orthorhombic MgNiP (210) surface (Pnma) by PET-MAD (on structures that it relaxed, not DFT) => dissociative adsorption barrier of gas-phase H2O (MLIP, on MLIP-relaxed structures) 0.00 eV, dissociation barrier of adsorbed H2O (MLIP, on MLIP-relaxed structures) 0.65 eV